DFT results

formula & space group & functional & unit cell volume (10 atoms) [Å³] \\
\hline
LaFeIrGa2 & I-4m2 & PBEsol & 179.0 \\